First-principles data

Task: estimate the r2SCAN+U result for CrF3 [P42/mnm].
Answer: cell volume 188.2 Å³ and number of formula units Z 4

Q: What does r2SCAN+D3(BJ)-ATM give for Hf₄ZrS₆Se₄ [P3m1, No. 156]?
A: The unit cell volume is 356.5 Å³, the number of formula units Z is 1 and the volume per atom is 23.76 Å³.

Q: What does r2SCAN+D4 give for CdXe₂Br₂ [P3̄m1, No. 164]?
A: The cell volume (Z = 1) is 198.7 Å³ and the volume per atom is 39.74 Å³.

Task: estimate the r²SCAN result for ordered In₀.₂Al₀.₈P₀.₆As₀.₄ [R3m, No. 160].
Answer: unit cell volume (hexagonal axes, 30 atoms) 673.9 Å³

Task: estimate the GGA-PBEsol result for Y3InAs2Br6 [Fmmm].
Answer: volume of the conventional unit cell 1438 Å³ and number of atoms in the cell 48

Task: estimate the r²SCAN result for Ti₁₃Sn₃ [Amm2, No. 38].
Answer: unit-cell volume 571.5 Å³, number of formula units Z 2 and volume per atom 17.86 Å³

Task: estimate the r²SCAN result for VNb₃Mo₃Al [R3, No. 146].
Answer: unit cell volume (hexagonal axes) 388.2 Å³, number of atoms in the cell 24 and volume per atom 16.18 Å³

Task: estimate the GGA-PBEsol result for Ti₂AuAg [Pmma, No. 51].
Answer: unit cell volume 131.4 Å³ and number of formula units Z 2

Q: What does SevenNet-l3i5 (machine-learned potential) give for BaSr3AsBiO [I4mm]?
A: The unit-cell volume (14 atoms) is 445.1 Å³.

Q: What does r²SCAN give for LaAlIn₂O₆ [R3̄, No. 148]?
A: The unit-cell volume (hexagonal axes, Z = 3) is 417.5 Å³.

Q: What does GGA-PBE give for Ni₂P (dinickel phosphide) [P6̄2m, No. 189]?
A: The cell volume (Z = 3) is 100.8 Å³.

Q: What does r²SCAN give for HfPdSi [Pnma]?
A: The volume of the conventional unit cell (12 atoms) is 192.2 Å³.

Task: estimate the GGA-PBE result for BaSc₃Sb₂ [P4/nmm, No. 129].
Answer: unit cell volume 363.2 Å³ and number of formula units Z 2

Q: What does r²SCAN give for Ag₃ScF₂Cl₄ [I4/mmm, No. 139]?
A: The unit-cell volume (20 atoms) is 562.1 Å³.

Q: What does GGA-PBE give for Mn3Ir [P63/mmc]?
A: The unit cell volume (8 atoms) is 93.42 Å³.

Q: What does r2SCAN+rVV10 give for (CPSF₆)(C₂PF₆)(C₂SF₆)₁₄ [Pm, No. 6]?
A: The conventional cell volume (144 atoms) is 1872 Å³ and the volume per atom is 13.00 Å³.

Task: estimate the HSE06+D3 result for TlPt₂Se₃ [P3̄m1, No. 164].
Answer: unit cell volume 255.1 Å³, number of formula units Z 2 and volume per atom 21.26 Å³

Task: estimate the LDA result for TiPt2Al [Fm-3m].
Answer: volume of the conventional unit cell 234.6 Å³ and number of formula units Z 4

Q: What does GGA-PBEsol give for ordered Hf₀.₂₅Ti₀.₇₅ [P4/mmm, No. 123]?
A: The unit cell volume is 71.62 Å³, the number of atoms in the cell is 4 and the volume per atom is 17.91 Å³.

Q: What does vdW-DF3-opt2 give for Na₂Ti₃O₇ (sodium trititanate) [P2₁/m, No. 11]?
A: The cell volume V is 290.2 Å³, the number of formula units Z is 2 and the volume per atom is 12.09 Å³.

Task: estimate the PET-MAD-S 1.6 (machine-learned potential) result for Hf₃TaAl₂C₂ [P3m1, No. 156].
Answer: conventional cell volume (Z = 1) 126.4 Å³

Q: What does GGA-PBEsol give for Al₅GaP₅As [P1, No. 1]?
A: The cell volume V (12 atoms) is 249.4 Å³ and the volume per atom is 20.78 Å³.

Q: What does optB86b-vdW give for PdCrO2 [R-3m]?
A: The conventional cell volume (hexagonal axes, Z = 3) is 132.5 Å³.

Task: estimate the r²SCAN result for CsCO₂F [P2₁/m, No. 11].
Answer: unit-cell volume 217.4 Å³ and number of atoms in the cell 10

Task: estimate the GGA-PBEsol result for K7Ca8Bi8MgCl48 [P1].
Answer: unit cell volume 2241 Å³ and number of atoms in the cell 72

Task: estimate the SevenNet-l3i5+D3(BJ) (machine-learned potential) result for In6Te3Se2S [P1].
Answer: cell volume 352.9 Å³ and number of atoms in the cell 12

Task: estimate the SevenNet-l3i5+D3(BJ) (machine-learned potential) result for CeCuSiH [P-3m1].
Answer: unit cell volume 119.0 Å³, number of atoms in the cell 8 and volume per atom 14.88 Å³

Q: What does MACE-MPA-0 (machine-learned potential) give for LaAuInGa₂ [Imm2, No. 44]?
A: The unit cell volume is 227.3 Å³, the number of formula units Z is 2 and the volume per atom is 22.73 Å³.

Q: What does GGA-PBE give for ZnHgS₂ [Cm, No. 8]?
A: The conventional cell volume is 559.5 Å³ and the number of formula units Z is 6.

Task: estimate the r²SCAN result for NiO2 [C2/m].
Answer: unit-cell volume 158.6 Å³ and number of atoms in the cell 18

Task: estimate the mBEEF result for MgPt2Zn3 [P6/mmm].
Answer: unit cell volume 94.65 Å³ and number of formula units Z 1

Q: What does GGA-PBEsol give for Sn₃PbSi [R3m, No. 160]?
A: The conventional cell volume (hexagonal axes) is 983.5 Å³, the number of formula units Z is 6 and the volume per atom is 32.78 Å³.